First-principles data

Within r2SCAN, orthorhombic Sr2InGeS5 (space group Cmc21, #36) is found to have an electronic DOS at the Fermi energy of 0.060 per eV per atom.